r²SCAN+U predicts that DyMn2O5 [Pbam] has an electron effective mass of 4.60 electron masses.